First-principles data

r2SCAN+rVV10 and r2SCAN run on orthorhombic BaCaMgAsP in Cmc2₁, orthorhombic finished: electron Fröhlich coupling constant = 0.989, electron-polaron binding energy Eb = 28 meV, electron polaron mass = 0.44 m₀, hole Fröhlich coupling constant = 1.07, polaron binding energy for holes = 31 meV, polaronic hole mass = 0.55 m₀
r2SCAN+rVV10 and r2SCAN run on triclinic C₂H₆K₃O₈P in P1̄, triclinic finished: electron Fröhlich coupling constant = 4.04, electron-polaron binding energy Eb = 194 meV, electron polaron mass = 2.2 m₀, hole Fröhlich coupling constant = 26.9, effective LO phonon energy ħω_LO = 45 meV
r2SCAN+rVV10 and r2SCAN run on monoclinic KH₇C₃O₃ in C2/m, monoclinic finished: electron Fröhlich coupling constant = 2.84, electron-polaron binding energy Eb = 171 meV, electron polaron mass = 1.9 m₀, hole Fröhlich coupling constant = 4.44, polaron binding energy for holes = 274 meV
r2SCAN run on rhombohedral zinc selenide (ZnSe) in R3m, rhombohedral finished: electron Fröhlich coupling constant = 0.382, electron-polaron binding energy Eb = 12 meV, electron polaron mass = 0.14 m₀, hole Fröhlich coupling constant = 0.892, polaron binding energy for holes = 28 meV, polaronic hole mass = 1.0 m₀
r2SCAN run on double perovskite Sr₂SmNbO₆ finished: electron Fröhlich coupling constant = 2.74, electron-polaron binding energy Eb = 197 meV, effective LO phonon energy ħω_LO = 69 meV
r2SCAN run on Li2BeSiO4 in Pc finished: electron Fröhlich coupling constant = 1.83, electron-polaron binding energy Eb = 200 meV, electron polaron mass = 0.81 m₀, hole Fröhlich coupling constant = 4.78, polaron binding energy for holes = 547 meV, effective LO phonon energy ħω_LO = 106 meV
r2SCAN run on defect chalcopyrite ZnGa2S4 in I-4 finished: electron Fröhlich coupling constant = 0.606, electron-polaron binding energy Eb = 24 meV, electron polaron mass = 0.28 m₀, hole Fröhlich coupling constant = 1.27, polaron binding energy for holes = 52 meV
r2SCAN run on monoclinic Mg₃PdO₂(BO₃)₂ in C2/m, monoclinic finished: electron Fröhlich coupling constant = 5.36, hole Fröhlich coupling constant = 1.93, polaron binding energy for holes = 144 meV, polaronic hole mass = 2.3 m₀, effective LO phonon energy ħω_LO = 74 meV